r²SCAN run on KAgSe in P4/nmm finished: high-frequency dielectric constant = 5.52